Computed values

| crystal | space group | case | theory | remark | result |
|---|---|---|---|---|---|
| Bi₃O₃(PO₄) | C2/m, no. 12 | - | r²SCAN | - | electrons per atom (filled shells, O 2p) 5.0; band centre from the valence band top (filled shells, O 2p) -2.86 eV |
| ScAu₂ | I4/mmm, no. 139 | - | r²SCAN | - | resistivity at 300 K (a) 9.6 μΩ cm; resistivity at 300 K (c) 11 μΩ cm |
| Ra₂ScWO₆ | R-3m, no. 166 | - | HSE | - | calculated band gap 0.71 eV |
| SrAg2Te2 | P-3m1 | electrons | r²SCAN with spin–orbit coupling | - | Seebeck coefficient at 900 K (doping 1e+18 per cm³) -402 μV/K; Seebeck coefficient at 900 K (doping 1e+19 per cm³) -216 μV/K; Seebeck coefficient at 900 K (doping 1e+20 per cm³) -98 μV/K |
| Cu₂BeSiS₄ | I-42m, no. 121 | P-on-Si substitution (PSi) | r²SCAN with HSE06 band edges | - | zero phonon line (hole capture at charge -1) 1.44 eV; relaxation energy (hole capture at charge -1) 0.53 eV; mean phonon energy (hole capture at charge -1) 37 meV; classical barrier to nonradiative capture (hole capture at charge -1) 0.39 eV; emission peak if radiative (hole capture at charge -1) 0.91 eV; emission width at 300 K (hole capture at charge -1) 0.42 eV |
| CaMnF₆ | R-3m, no. 166 | - | N12 | - | mean electron mass 5.07 electron masses |
| NbMn4Ir | F-43m | - | r²SCAN | - | field gradient Vzz (Nb) -1.17 ×10²¹ V/m²; field gradient's asymmetry (Nb) 0.00; quadrupole coupling size (Nb) 9.06 MHz; highest NQR line (Nb) 1.51 MHz; field gradient Vzz (Mn) 1.38 ×10²¹ V/m²; field gradient's asymmetry (Mn) 0.34 |
| Ni₃FeAl₄ | P4/mmm, no. 123 | - | r²SCAN | - | bulk modulus 181 GPa |
| CaSnTe₂ | P4/mmm, no. 123 | - | r²SCAN | doubtful: the cell and its end members may not have kept one structure | energy of mixing from SnTe and CaTe in the Fm-3m structure 18.26 meV/atom |
| rubidium indium molybdate (RbInMo₂O₈) | P-3m1, no. 164 | - | r²SCAN | - | bulk over shear modulus 1.81; longitudinal sound speed 3.82 km/s; transverse sound speed 2.15 km/s; mean sound speed 2.39 km/s; Debye temperature 268 K; minimum lattice thermal conductivity 0.64 W/(m K) |
| Sc₂Pt | Pnma, no. 62 | - | r²SCAN | - | electron phonon coupling lambda 0.47; three lowest branches share of lambda 22 %; superconducting temperature 0.61 K; superconducting temperature anisotropic 0.65 K; superconducting temperature by McMillan's formula 0.76 K; superconducting temperature by Allen and Dynes formula 0.77 K |
| Ta3Ru4Ge | Pmmm | - | r²SCAN | - | interband ε2 (0.5 eV) 32; interband ε2 (0.75 eV) 23; interband ε2 (1 eV) 24; interband ε2 (1.25 eV) 24; interband ε2 (1.5 eV) 21; interband ε2 (2 eV) 25 |